Q: What does DFT-r2SCAN give for In2IrMg6 (Immm)?
A: The hull distance is 109 meV atom⁻¹, the cohesive energy per atom is 2.60 eV per atom, the N(E_F) is 0.37 per eV per atom, the unrenormalised electronic heat capacity coefficient is 7.92 mJ/(mol K²), the theoretical density is 4.89 g/cm^3 and the E_form (SOC) is -0.129 eV per atom.

Q: What does DFT-r2SCAN give for In4Au2Nd (Pnma) (remark: 4f levels left out)?
A: The hull distance is 12 meV atom⁻¹, the N(E_F) is 0.27 per eV per atom, the unrenormalised electronic heat capacity coefficient is 4.55 mJ/(mol K²), the theoretical density is 10.26 g/cm^3 and the E_form (SOC) is -0.530 eV per atom.

Q: What does r²SCAN+rVV10 give for La9CSb5O4 (P4/n)?
A: The hull distance is 12 meV atom⁻¹, the cohesive energy per atom is 5.92 eV per atom, the N(E_F) is 0.11 per eV per atom, the unrenormalised electronic heat capacity coefficient is 4.8 mJ/(mol K²), the theoretical density is 6.16 g/cm^3 and the E_form (SOC) is -2.178 eV per atom.

Q: What does DFT-r2SCAN give for Cu4HfSc (F-43m)?
A: The hull distance is 87 meV atom⁻¹, the cohesive energy per atom is 4.46 eV per atom, the N(E_F) is 0.71 per eV per atom, the unrenormalised electronic heat capacity coefficient is 10.02 mJ/(mol K²), the theoretical density is 9.02 g/cm^3 and the E_form (SOC) is -0.131 eV per atom.

Q: What does DFT-r2SCAN give for Zr2Pt9Au (P4/mmm)?
A: The hull distance is 11 meV atom⁻¹, the cohesive energy per atom is 6.25 eV per atom, the N(E_F) is 0.64 per eV per atom, the unrenormalised electronic heat capacity coefficient is 18.0 mJ/(mol K²), the theoretical density is 18.32 g/cm^3 and the E_form (SOC) is -0.726 eV per atom.

Q: What does DFT-r2SCAN give for LaMn2SiC (Cmcm)?
A: The hull distance is 41 meV atom⁻¹, the cohesive energy per atom is 4.93 eV per atom, the N(E_F) is 0.40 per eV per atom, the unrenormalised electronic heat capacity coefficient is 4.70 mJ/(mol K²) and the theoretical density is 6.00 g/cm^3.

Task: estimate the DFT-r2SCAN result for CuPtRh6 (C2/m).
Answer: hull distance 54 meV atom⁻¹, cohesive energy per atom 5.27 eV per atom, N(E_F) 1.17 per eV per atom, unrenormalised electronic heat capacity coefficient 22.16 mJ/(mol K²), theoretical density 13.28 g/cm^3 and E_form (SOC) 0.004 eV per atom

Task: estimate the DFT-r2SCAN result for GaLaCa2N (P4/mmm).
Answer: hull distance 14 meV atom⁻¹, cohesive energy per atom 3.99 eV per atom, N(E_F) 0.72 per eV per atom, unrenormalised electronic heat capacity coefficient 8.50 mJ/(mol K²) and theoretical density 4.22 g/cm^3